{"compound": "potassium tetrahydridozincate", "space_group": "Pnma", "system": "hole carriers", "method": "r2SCAN + SOC", "maximum PF/τ at 300 K [×10¹⁰ W/(m K² s)]": 9.1, "maximum PF/τ at 600 K [×10¹⁰ W/(m K² s)]": 14, "maximum PF/τ at 900 K [×10¹⁰ W/(m K² s)]": 17}
{"compound": "ordered Ba0.5Sr0.5O", "space_group": "P4/mmm", "system": "hole carriers", "method": "HSE06 + SOC", "maximum PF/τ at 300 K [×10¹⁰ W/(m K² s)]": 12, "maximum PF/τ at 600 K [×10¹⁰ W/(m K² s)]": 43, "maximum PF/τ at 900 K [×10¹⁰ W/(m K² s)]": 84}
{"compound": "ordered Sc0.125Al0.875N", "space_group": "Cm", "system": "electrons in the conduction band", "method": "HSE06 + SOC", "(PF/τ)_max (300 K, abs(S) ≥ 100 μV/K) [×10¹⁰ W/(m K² s)]": 2.3, "(PF/τ)_max (600 K, abs(S) ≥ 100 μV/K) [×10¹⁰ W/(m K² s)]": 6.7}
{"compound": "SiNF", "space_group": "Pmn2_1", "system": "hole carriers", "method": "r2SCAN + SOC", "maximum PF/τ at 300 K [×10¹⁰ W/(m K² s)]": 10, "maximum PF/τ at 600 K [×10¹⁰ W/(m K² s)]": 29, "maximum PF/τ at 900 K [×10¹⁰ W/(m K² s)]": 47}
{"compound": "K4PbF6", "space_group": "R-3c", "system": "electrons in the conduction band", "method": "r2SCAN + SOC", "remark": "The electrons are so heavy that they may hop rather than move in bands, which the calculation assumes", "maximum PF/τ at 300 K [×10¹⁰ W/(m K² s)]": 8.8, "maximum PF/τ at 600 K [×10¹⁰ W/(m K² s)]": 7.1, "maximum PF/τ at 900 K [×10¹⁰ W/(m K² s)]": 5.6}
{"compound": "scheelite-type SrZnF4", "system": "hole carriers", "method": "HSE06 + SOC", "remark": "The holes are so heavy that they may hop rather than move in bands, which the calculation assumes", "maximum PF/τ at 300 K [×10¹⁰ W/(m K² s)]": 7.8, "maximum PF/τ at 600 K [×10¹⁰ W/(m K² s)]": 12, "maximum PF/τ at 900 K [×10¹⁰ W/(m K² s)]": 13}
{"compound": "chalcopyrite silver gallium sulfide", "space_group": "I-42d", "system": "hole carriers", "method": "r2SCAN + SOC", "maximum PF/τ at 300 K [×10¹⁰ W/(m K² s)]": 18, "maximum PF/τ at 600 K [×10¹⁰ W/(m K² s)]": 38, "maximum PF/τ at 900 K [×10¹⁰ W/(m K² s)]": 47}
{"compound": "ordered Cd0.25Zn0.75Te", "space_group": "P-43m", "system": "electrons in the conduction band", "method": "HSE06 + SOC", "maximum PF/τ at 300 K [×10¹⁰ W/(m K² s)]": 1.3, "maximum PF/τ at 600 K [×10¹⁰ W/(m K² s)]": 5.3, "maximum PF/τ at 900 K [×10¹⁰ W/(m K² s)]": 18}
{"compound": "Ba2ScO3F", "space_group": "I4mm", "system": "electrons in the conduction band", "method": "r2SCAN + SOC", "(PF/τ)_max (900 K, abs(S) ≥ 100 μV/K) [×10¹⁰ W/(m K² s)]": 15}
{"compound": "AlGeSe", "space_group": "R-3m", "system": "hole carriers", "method": "HSE06 + SOC", "(PF/τ)_max (300 K, abs(S) ≥ 100 μV/K) [×10¹⁰ W/(m K² s)]": 3.9, "(PF/τ)_max (600 K, abs(S) ≥ 100 μV/K) [×10¹⁰ W/(m K² s)]": 12}
{"compound": "LiMgN", "space_group": "Pnma", "system": "holes", "method": "r2SCAN + SOC", "maximum PF/τ at 300 K [×10¹⁰ W/(m K² s)]": 31, "maximum PF/τ at 600 K [×10¹⁰ W/(m K² s)]": 70, "maximum PF/τ at 900 K [×10¹⁰ W/(m K² s)]": 96}
{"compound": "Cu2GaAlS4", "space_group": "I-4", "system": "electrons", "method": "HSE06 + SOC", "maximum PF/τ at 300 K [×10¹⁰ W/(m K² s)]": 1.9, "maximum PF/τ at 600 K [×10¹⁰ W/(m K² s)]": 9.0, "maximum PF/τ at 900 K [×10¹⁰ W/(m K² s)]": 24}
{"compound": "LaGa3(BO3)4", "space_group": "R32", "system": "holes", "method": "r2SCAN + SOC", "remark": "The holes are so heavy that they may hop rather than move in bands, which the calculation assumes", "maximum PF/τ at 300 K [×10¹⁰ W/(m K² s)]": 14, "maximum PF/τ at 600 K [×10¹⁰ W/(m K² s)]": 15, "maximum PF/τ at 900 K [×10¹⁰ W/(m K² s)]": 13}
{"compound": "mercuric chromate", "space_group": "Cmcm", "system": "electrons in the conduction band", "method": "r2SCAN + SOC", "maximum PF/τ at 300 K [×10¹⁰ W/(m K² s)]": 8.2, "maximum PF/τ at 600 K [×10¹⁰ W/(m K² s)]": 20, "maximum PF/τ at 900 K [×10¹⁰ W/(m K² s)]": 32}
{"compound": "C10H24BrN2NaO5", "space_group": "C2", "system": "hole carriers", "method": "HSE06 + SOC", "remark": "The holes are so heavy that they may hop rather than move in bands, which the calculation assumes", "maximum PF/τ at 300 K [×10¹⁰ W/(m K² s)]": 1.6, "maximum PF/τ at 600 K [×10¹⁰ W/(m K² s)]": 1.1, "maximum PF/τ at 900 K [×10¹⁰ W/(m K² s)]": 0.82}
{"compound": "C3H12NNaO8P2", "space_group": "P-1", "system": "holes", "method": "r2SCAN + SOC", "remark": "The holes are so heavy that they may hop rather than move in bands, which the calculation assumes", "maximum PF/τ at 300 K [×10¹⁰ W/(m K² s)]": 2.5, "maximum PF/τ at 600 K [×10¹⁰ W/(m K² s)]": 1.8, "maximum PF/τ at 900 K [×10¹⁰ W/(m K² s)]": 1.4}
{"compound": "zinc selenide", "space_group": "R3m", "system": "electrons in the conduction band", "method": "HSE06 + SOC", "maximum PF/τ at 300 K [×10¹⁰ W/(m K² s)]": 1.5, "maximum PF/τ at 600 K [×10¹⁰ W/(m K² s)]": 4.1, "maximum PF/τ at 900 K [×10¹⁰ W/(m K² s)]": 7.3}
{"compound": "lithium peroxide", "space_group": "Immm", "system": "electrons in the conduction band", "method": "HSE06 + SOC", "(PF/τ)_max (300 K, abs(S) ≥ 100 μV/K) [×10¹⁰ W/(m K² s)]": 20}
{"compound": "ZnBeS2", "space_group": "I-42d", "system": "hole carriers", "method": "HSE06 + SOC", "(PF/τ)_max (300 K, abs(S) ≥ 100 μV/K) [×10¹⁰ W/(m K² s)]": 16}
{"compound": "yttrium platinum antimonide", "space_group": "F-43m", "system": "hole carriers", "method": "r2SCAN + SOC", "remark": "The undoped crystal's own electrons and holes change the coefficient by 10 μV/K or more up to 10¹⁸ per cm³ at 600 K and up to 10¹⁹ at 900 K, and the second set's often at heavier doping and lower temperature too. Those values hang on the gap, and on giving electrons and holes the same relaxation time. HSE06 gives these bands a gap of 0.58 eV", "maximum PF/τ at 300 K [×10¹⁰ W/(m K² s)]": 3.6, "maximum PF/τ at 600 K [×10¹⁰ W/(m K² s)]": 11, "maximum PF/τ at 900 K [×10¹⁰ W/(m K² s)]": 23}
{"compound": "SnO2", "space_group": "Pbcn", "system": "electrons", "method": "HSE06 + SOC", "maximum PF/τ at 300 K [×10¹⁰ W/(m K² s)]": 2.0, "maximum PF/τ at 600 K [×10¹⁰ W/(m K² s)]": 5.5, "maximum PF/τ at 900 K [×10¹⁰ W/(m K² s)]": 10}
{"compound": "Zr3Ni2Pd2Sb4", "space_group": "Pm", "system": "hole carriers", "method": "r2SCAN + SOC", "remark": "The undoped crystal's own electrons and holes change the coefficient by 10 μV/K or more up to 10²¹ per cm³ at 300 K, up to 10²¹ at 600 K and up to 10²¹ at 900 K, and the second set's often at heavier doping and lower temperature too. Those values, of which some even have their sign reversed, hang on the overlap, and on giving electrons and holes the same relaxation time. HSE06 gives these bands no gap", "maximum PF/τ at 300 K [×10¹⁰ W/(m K² s)]": 0.0045}
{"compound": "BaAu2GeSe2S2", "space_group": "C2", "system": "hole carriers", "method": "r2SCAN + SOC", "remark": "The undoped crystal's own electrons and holes change the coefficient by 10 μV/K or more up to 10¹⁸ per cm³ at 900 K, and the second set's often at heavier doping and lower temperature too. Those values hang on the gap, and on giving electrons and holes the same relaxation time. r2SCAN usually makes a gap too narrow. HSE06 gives these bands a gap of 1.38 eV", "maximum PF/τ at 300 K [×10¹⁰ W/(m K² s)]": 3.8, "maximum PF/τ at 600 K [×10¹⁰ W/(m K² s)]": 9.6, "maximum PF/τ at 900 K [×10¹⁰ W/(m K² s)]": 16}
{"compound": "Ca2MgBiN", "space_group": "P4/mmm", "system": "hole carriers", "method": "r2SCAN + SOC", "remark": "The undoped crystal's own electrons and holes change the coefficient by 10 μV/K or more up to 10²⁰ per cm³ at 300 K, up to 10²⁰ at 600 K and up to 10²⁰ at 900 K, and the second set's often at heavier doping and lower temperature too. Those values hang on the overlap, and on giving electrons and holes the same relaxation time. r2SCAN can close a real gap. HSE06 gives these bands no gap", "maximum PF/τ at 300 K [×10¹⁰ W/(m K² s)]": 2.3, "maximum PF/τ at 600 K [×10¹⁰ W/(m K² s)]": 6.4, "maximum PF/τ at 900 K [×10¹⁰ W/(m K² s)]": 13}
{"compound": "TeSO4", "space_group": "Ima2", "system": "holes", "method": "HSE06 + SOC", "maximum PF/τ at 300 K [×10¹⁰ W/(m K² s)]": 13, "maximum PF/τ at 600 K [×10¹⁰ W/(m K² s)]": 25, "maximum PF/τ at 900 K [×10¹⁰ W/(m K² s)]": 30}
{"compound": "C10H26IKN2O6", "space_group": "P-1", "system": "holes", "method": "r2SCAN + SOC", "remark": "The holes are so heavy that they may hop rather than move in bands, which the calculation assumes", "maximum PF/τ at 300 K [×10¹⁰ W/(m K² s)]": 2.2, "maximum PF/τ at 600 K [×10¹⁰ W/(m K² s)]": 1.7, "maximum PF/τ at 900 K [×10¹⁰ W/(m K² s)]": 1.3}
{"compound": "Hg3Se2S", "space_group": "Cc", "system": "holes", "method": "r2SCAN + SOC", "remark": "The undoped crystal's own electrons and holes change the coefficient by 10 μV/K or more up to 10¹⁹ per cm³ at 300 K, up to 10²⁰ at 600 K and up to 10²⁰ at 900 K, and the second set's often at heavier doping and lower temperature too. Those values, of which some even have their sign reversed, hang on the gap, and on giving electrons and holes the same relaxation time. r2SCAN can close a real gap. HSE06 gives these bands no gap", "(PF/τ)_max (300 K, abs(S) ≥ 100 μV/K) [×10¹⁰ W/(m K² s)]": 9.9}
{"compound": "Sr2BiVO6", "space_group": "Cmc2_1", "system": "electrons in the conduction band", "method": "r2SCAN + SOC", "maximum PF/τ at 300 K [×10¹⁰ W/(m K² s)]": 7.7, "maximum PF/τ at 600 K [×10¹⁰ W/(m K² s)]": 8.6, "maximum PF/τ at 900 K [×10¹⁰ W/(m K² s)]": 8.5}
{"compound": "AgRhSe2", "space_group": "R-3m", "system": "hole carriers", "method": "r2SCAN + SOC", "remark": "The undoped crystal's own electrons and holes change the coefficient by 10 μV/K or more up to 10¹⁸ per cm³ at 300 K, up to 10²⁰ at 600 K and up to 10²⁰ at 900 K, and the second set's often at heavier doping and lower temperature too. Those values, of which some even have their sign reversed, hang on the gap, and on giving electrons and holes the same relaxation time. r2SCAN usually makes a gap too narrow. HSE06 gives these bands a gap of 0.70 eV", "maximum PF/τ at 300 K [×10¹⁰ W/(m K² s)]": 9.3, "maximum PF/τ at 600 K [×10¹⁰ W/(m K² s)]": 23, "maximum PF/τ at 900 K [×10¹⁰ W/(m K² s)]": 38}
{"compound": "CaGe3S4", "space_group": "Cmcm", "system": "electrons", "method": "r2SCAN + SOC", "remark": "The undoped crystal's own electrons and holes change the coefficient by 10 μV/K or more up to 10¹⁸ per cm³ at 900 K, and the second set's often at heavier doping and lower temperature too. Those values hang on the gap, and on giving electrons and holes the same relaxation time. r2SCAN usually makes a gap too narrow. HSE06 gives these bands a gap of 1.10 eV", "maximum PF/τ at 300 K [×10¹⁰ W/(m K² s)]": 18, "maximum PF/τ at 600 K [×10¹⁰ W/(m K² s)]": 55, "maximum PF/τ at 900 K [×10¹⁰ W/(m K² s)]": 93}
{"compound": "Cs3As5O9", "space_group": "P31m", "system": "holes", "method": "HSE06 + SOC", "maximum PF/τ at 300 K [×10¹⁰ W/(m K² s)]": 11, "maximum PF/τ at 600 K [×10¹⁰ W/(m K² s)]": 12, "maximum PF/τ at 900 K [×10¹⁰ W/(m K² s)]": 9.6}
{"compound": "Al3AsTe3", "space_group": "Cm", "system": "holes", "method": "HSE06 + SOC", "maximum PF/τ at 300 K [×10¹⁰ W/(m K² s)]": 12, "maximum PF/τ at 600 K [×10¹⁰ W/(m K² s)]": 23, "maximum PF/τ at 900 K [×10¹⁰ W/(m K² s)]": 31}